Computed values

| Compound | Case | expt. | Functional | Remark | Result |
|---|---|---|---|---|---|
| ErSb/Ge(111) interface | - | - | r2SCAN with HSE06 band edges | this method failed its lab check; 4f levels left out | electron barrier 0.59 eV; hole barrier 0.06 eV |
| Al(111) contact on La₂O₂S(0001), coincidence cell 4 | - | - | r2SCAN+rVV10 with HSE06 band edges | this method failed a lab check: a barrier's change between two metals on one substrate | electron barrier 0.769 eV; hole barrier 3.31 eV |
| RuO₂/ZnO(000-1) interface | - | - | r2SCAN with HSE06 band edges | this method failed its lab check | electron barrier 1.68 eV; hole barrier 0.82 eV |
| Fm-3m NiSi2(111) on Pbcn AlTaO4(010) | - | - | r2SCAN+rVV10 with HSE06 band edges | this method failed a lab check: a barrier's change between two metals on one substrate | electron barrier 0.30 eV; hole barrier 4.68 eV |
| V(111) contact on MgI₂(0001) | - | - | r2SCAN+rVV10 with HSE06 band edges | this method failed a lab check: a barrier's change between two metals on one substrate | electron barrier 0.471 eV; hole barrier 3.67 eV |
| Ni(110) contact on hexagonal CdS(11-20) | - | Ni on CdS: Schottky barrier for electrons = 0.45 eV (300 K, vacuum cleaved, photoresponse) | r2SCAN+rVV10 with HSE06 band edges | this method failed a lab check: a barrier's change between two metals on one substrate | electron barrier -0.01 eV; hole barrier 2.20 eV |
| La/BAs(110) interface | - | - | r2SCAN with HSE06 band edges | this method failed a lab check: a barrier's change between two contacts on one III–V crystal; this method failed a lab check: a barrier's change between two nitrides or other such compounds on Si or Ge | electron barrier 1.44 eV; hole barrier 0.322 eV |
| Ti₃SiC₂(0001) contact on ScNbO₄(010) | - | - | r2SCAN+rVV10 with HSE06 band edges | this method failed a lab check: a barrier's change between two metals on one substrate | electron barrier 0.62 eV; hole barrier 4.51 eV |
| GaN covered by a-Al₀.₈Sc₀.₂O₁.₅ | - | - | r2SCAN with hybrid band edges | a learned potential made the glass; this method failed a lab check: barrier for electrons | electron barrier 2.713 eV |
| Ru(0001) on wurtzite-type BeO(10−10) | - | - | r2SCAN+rVV10 with HSE06 band edges | - | electron barrier 5.46 eV |
| ZrB₂(10-11) contact on Cu₃TaS₄(110) | - | - | r2SCAN+rVV10 with HSE06 band edges | this method failed a lab check: a barrier's change between two metals on one substrate | electron barrier 1.45 eV; hole barrier 1.40 eV |
| CuAu₃(100) contact on LiF(100) | - | - | r2SCAN+rVV10 with HSE06 band edges | this method failed a lab check: a barrier's change between two metals on one substrate | electron barrier 6.31 eV; hole barrier 5.54 eV |
| V(110) on rhombohedral perovskite-type LaAlO₃(10−14) | - | - | r2SCAN+rVV10 with HSE06 band edges | - | electron barrier 1.21 eV |
| Pm-3m RuAl(100) on P-42m AgIn5Se8(001) | - | - | r2SCAN+rVV10 with HSE06 band edges | this method failed a lab check: a barrier's change between two metals on one substrate | electron barrier 0.25 eV; hole barrier 0.93 eV |
| Pm-3m VIr3(111) on P4/ncc Sr3SiO5(110) | - | - | r2SCAN+rVV10 with HSE06 band edges | this method failed a lab check: a barrier's change between two metals on one substrate | electron barrier 3.43 eV; hole barrier 2.19 eV |
| Ru(10-10) contact on SiC(110) (F-43m) | - | - | r2SCAN+rVV10 with HSE06 band edges | this method failed a lab check: a barrier's change between two metals on one substrate | electron barrier 0.77 eV; hole barrier 1.45 eV |
| NiAs/6H-SiC(0001) interface | - | - | r2SCAN with HSE06 band edges | this method failed its lab check | electron barrier 0.92 eV; hole barrier 1.99 eV |
| Ta(110) on SnO2-terminated cubic perovskite-type BaSnO₃(001) | - | - | r2SCAN+rVV10 with HSE06 band edges | - | electron barrier -0.85 eV |
| Pm-3n Nb3Au(110) on Ima2 Ca2Ga2O5(010) | - | - | r2SCAN+rVV10 with HSE06 band edges | this method failed a lab check: a barrier's change between two metals on one substrate | electron barrier 1.12 eV; hole barrier 2.89 eV |
| GaN covered by a-Zr₀.₈Be₀.₂O₁.₈ | - | - | r2SCAN with hybrid band edges | a learned potential made the glass; this method failed a lab check: barrier for electrons | electron barrier 1.436 eV |
| Ti₃AlC₂/AlN(10-10) interface | - | - | r2SCAN with HSE06 band edges | this method failed its lab check | electron barrier 2.33 eV; hole barrier 3.28 eV |
| CoSi₂(110) contact on Ca₃SiO(001) | - | - | r2SCAN+rVV10 with HSE06 band edges | this method failed a lab check: a barrier's change between two metals on one substrate | electron barrier 0.57 eV; hole barrier -0.02 eV |
| CuSe₂(101) contact on RuAs₂(101) | - | - | r2SCAN+rVV10 with HSE06 band edges | this method failed a lab check: a barrier's change between two metals on one substrate | electron barrier 0.58 eV; hole barrier 0.42 eV |
| Y₂C(0001) contact on InGaZnO₄(11-20) | - | - | r2SCAN+rVV10 with HSE06 band edges | this method failed a lab check: a barrier's change between two metals on one substrate | electron barrier -0.254 eV; hole barrier 3.24 eV |
| Fm-3m NdSe(100) on P-3m1 Ag2BaS2(10-11) | - | - | r2SCAN+rVV10 with HSE06 band edges | this method failed a lab check: a barrier's change between two metals on one substrate; 4f levels left out | electron barrier -0.22 eV; hole barrier 2.21 eV |
| Ir₂Si(010) contact on triclinic HfZrO₄(001) [baddeleyite (001)], coincidence cell 2 | - | - | r2SCAN+rVV10 with HSE06 band edges | this method failed a lab check: a barrier's change between two metals on one substrate | electron barrier 1.54 eV; hole barrier 3.83 eV |
| Pd(100) contact on NiO(100) | - | - | r2SCAN+rVV10 with HSE06 band edges | this method failed a lab check: a barrier's change between two metals on one substrate | electron barrier 2.90 eV; hole barrier 1.73 eV |
| 4H-SiC covered by a-Zn₀.₇Sc₀.₃O₁.₁₅ | - | - | r2SCAN with hybrid band edges | a learned potential made the glass; this method failed a lab check: barrier for electrons | electron barrier -1.008 eV |
| Rh₃Te₂/InP(001) interface | - | - | r2SCAN with HSE06 band edges | this method failed its lab check | electron barrier 0.53 eV; hole barrier 0.80 eV |
| Sn_Si at the TiN(001)/Si(001) interface | areal density 1.35 × 10¹⁴ cm⁻² | - | HSE06 hybrid DFT | an idealized interface; the same calculation in r2SCAN failed its lab check | electron barrier 0.67 eV; hole barrier 0.48 eV |
| Gd₃Si₅/Si(001) interface | - | - | r2SCAN with HSE06 band edges | 4f levels left out | electron barrier 0.290 eV; hole barrier 0.829 eV |
| Sc₃CoC₄/AlGaN₂(000-1) interface | - | - | r2SCAN with HSE06 band edges | this method failed its lab check | electron barrier 2.20 eV; hole barrier 1.99 eV |